* Ba4BiS2 (Cmcm): r2SCAN+rVV10 shortest Ba–S bond length 3.08 Å, shortest Ba–Bi bond length 3.51 Å
* Zn2Mg3Ba4 (C2/m, #12): r2SCAN meta-GGA shortest Mg–Zn bond length 2.84 Å, shortest Ba–Zn bond length 3.52 Å
* TaUPbS6 (P-31c, #163): r2SCAN+rVV10 shortest Ta–S bond length 2.44 Å, shortest U–S bond length 2.60 Å, shortest Pb–S bond length 2.92 Å
* Zn6La5Ba (Cmmm, #65): r2SCAN meta-GGA shortest La–Zn bond length 3.18 Å, shortest Ba–Zn bond length 3.37 Å
* Al12Rh4Sr3 (P63/mmc, #194): r2SCAN meta-GGA shortest Rh–Al bond length 2.42 Å, shortest Sr–Al bond length 3.00 Å
* IrCl4F6 (P21/c, #14): r2SCAN+rVV10 shortest Ir–F bond length 1.85 Å, Cl–Cl nearest-neighbor distance 1.98 Å
* BCTSe (BaCu2SnSe4) (Ama2, #40): r2SCAN+rVV10 shortest Cu–Se bond length 2.42 Å, shortest Sn–Se bond length 2.55 Å, shortest Ba–Se bond length 3.32 Å
* PaLa3Rb4Te8 (R-3m, #166): r2SCAN+rVV10 shortest Pa–Te bond length 3.18 Å, shortest La–Te bond length 3.24 Å, shortest Rb–Te bond length 3.63 Å
* RhGaO3 (Cmc21, #36): r2SCAN+rVV10 shortest Ga–O bond length 1.81 Å, shortest Rh–O bond length 2.03 Å
* Mg2RhIn3 (Pmma): r2SCAN meta-GGA shortest Mg–Rh bond length 2.68 Å, shortest Rh–In bond length 2.73 Å
* C18H38N4O7 (C2, #5): r2SCAN+rVV10 shortest H–O bond length 0.99 Å, shortest H–N bond length 1.02 Å, shortest C–H bond length 1.09 Å, shortest C–O bond length 1.23 Å
* SnCu6Mn (Amm2, #38): r2SCAN meta-GGA Cu–Cu nearest-neighbor distance 2.49 Å, shortest Cu–Sn bond length 2.59 Å, shortest Mn–Cu bond length 2.61 Å
* ZnAu2Sb (C2/m, #12): r2SCAN meta-GGA shortest Au–Zn bond length 2.64 Å, shortest Au–Sb bond length 2.88 Å
* CsSrMnCl6 (C2): r2SCAN+U+rVV10 shortest Mn–Cl bond length 2.31 Å, shortest Sr–Cl bond length 2.81 Å, shortest Cs–Cl bond length 3.40 Å
* Rb3CaMn2Cl9 (P-3m1): r2SCAN+U+rVV10 shortest Mn–Cl bond length 2.50 Å, shortest Ca–Cl bond length 2.66 Å, shortest Rb–Cl bond length 3.59 Å
* Pd3Au2In8 (Cmmm): r2SCAN meta-GGA shortest Au–In bond length 2.78 Å, shortest Pd–In bond length 2.79 Å
* C2H2N4O12 (P21/c, #14): r2SCAN+rVV10 shortest C–H bond length 1.09 Å, shortest N–O bond length 1.19 Å, shortest C–O bond length 1.40 Å
* HgEu (Pm-3m, #221): r2SCAN meta-GGA shortest Eu–Hg bond length 3.34 Å
* In4Zn3AgBa2 (P-4m2, #115): r2SCAN meta-GGA shortest Zn–In bond length 2.74 Å, shortest Ag–In bond length 2.78 Å, shortest Ba–Zn bond length 3.64 Å
* MnKTe2 (I-4m2, #119): r2SCAN+rVV10 shortest Mn–Te bond length 2.65 Å, shortest K–Te bond length 3.63 Å
* CuSrBaS3 (Cmcm, #63): r2SCAN+rVV10 shortest Cu–S bond length 2.32 Å, shortest Sr–S bond length 2.89 Å, shortest Ba–S bond length 3.14 Å
* Bi4YS7 (Cm, #8): r2SCAN+rVV10 shortest Bi–S bond length 2.69 Å, shortest Y–S bond length 2.73 Å
* Cs2BO3H (Pnma, #62): r2SCAN meta-GGA shortest H–O bond length 0.99 Å, shortest B–O bond length 1.35 Å, shortest Cs–O bond length 2.89 Å
* AmLi3As2 (P-3m1, #164): r2SCAN meta-GGA shortest Li–As bond length 2.57 Å, Li–Li nearest-neighbor distance 2.67 Å, shortest Am–As bond length 3.03 Å
* Hg2Sb3Cl (C2/c): r2SCAN+rVV10 shortest Hg–Sb bond length 2.70 Å, shortest Hg–Cl bond length 2.88 Å
* Ni5SrSb3 (Cmcm, #63): r2SCAN meta-GGA shortest Ni–Sb bond length 2.46 Å, Ni–Ni nearest-neighbor distance 2.50 Å, shortest Sr–Sb bond length 3.36 Å
* USrRbO4 (I4mm, #107): r2SCAN+U shortest U–O bond length 2.03 Å, shortest Sr–O bond length 2.50 Å, shortest Rb–O bond length 2.59 Å
* ScAl7 (Fm-3m): r2SCAN meta-GGA Al–Al nearest-neighbor distance 2.87 Å, shortest Sc–Al bond length 2.87 Å
* MnCuBr6 (P-1, #2): r2SCAN+U+rVV10 shortest Cu–Br bond length 2.36 Å, shortest Mn–Br bond length 2.44 Å
* Pt5Ba2Ge4 (Cmce, #64): r2SCAN meta-GGA shortest Pt–Ge bond length 2.47 Å, shortest Ba–Pt bond length 3.35 Å
* HfTi5C3 (C2/m): r2SCAN meta-GGA shortest Ti–C bond length 2.10 Å, shortest Hf–C bond length 2.19 Å
* GaCuPtMn (F-43m, #216): r2SCAN meta-GGA shortest Mn–Cu bond length 2.63 Å, shortest Mn–Pt bond length 2.63 Å, shortest Pt–Ga bond length 2.63 Å